{"formula": "ZrIrSi", "sg": "Pnma", "xc": "r²SCAN", "ε2^inter(0.5 eV)": 28, "ε2^inter(0.75 eV)": 14, "ε2^inter(1 eV)": 12, "ε2^inter(1.25 eV)": 20, "ε2^inter(1.5 eV)": 24, "ε2^inter(2 eV)": 21}
{"formula": "BaPt2Zn2", "sg": "I4/mmm", "case": "at 3 GPa", "xc": "PBEsol", "average volume per atom [A^3/atom]": 19.7}
{"formula": "HfZrS3Se", "sg": "Cm", "xc": "rVV10", "B0 [GPa]": 38}
{"formula": "orthorhombic CuGeO3", "case": "bromine incorporated on the oxygen sublattice (Br_O) (3-fold site), 1 in 18", "xc": "LC-ωPBE", "remark": "not the ground state", "computed energy gap between occupied and unoccupied states [eV]": 4.721, "total spin magnetic moment of the cell [Bohr magnetons]": 5, "highest spin magnetic moment among all atomic sites [Bohr magnetons]": 0.775}
{"formula": "LaAuZn2Sn", "sg": "I4mm", "case": "on the lattice of SrAuZn2Sn", "xc": "PBEsol", "DOS within ~0.2 eV of EF [states/eV per atom]": 0.422, "intraband plasma frequency ωp (isotropic average) [eV]": 4.779, "basal-plane Drude plasma energy ħω_p [eV]": 4.737, "unscreened plasma frequency along c [eV]": 4.861, "ρ × λ (directional average) [10⁻¹⁶ Ω m²]": 15.44, "bulk resistivity × MFP, basal plane [10⁻¹⁶ Ω m²]": 15.18}
{"formula": "DyBi2O4Cl", "sg": "P4/mmm", "case": "at 300 K", "xc": "r²SCAN", "κL along a in a single 100 nm grain [W/m-K]": 7.0, "lattice thermal conductivity along the b axis within a single 100 nm grain [W/m-K]": 7.0, "intragrain lattice thermal conductivity along c for a grain size of 100 nm [W/m-K]": 0.86}
{"formula": "NaLi3O2", "sg": "P-4m2", "xc": "PBEsol", "wavenumber of the lowest-lying optical phonon at the Brillouin zone centre (negative if imaginary) [cm⁻¹]": 95.59, "direction-averaged optical dielectric constant": 3.003, "orientationally averaged refractive index in the long-wavelength limit": 1.733, "optical anisotropy Δn (ne − no)": 0.003}
{"formula": "film of Ag2SiO3 (010) on SnO2 (100)", "xc": "r2SCAN+rVV10", "interfacial work of separation [J/m²]": 1.14, "minimum distance across the interface d_min [Å]": 1.99, "interface dipole Δ [eV]": -0.551}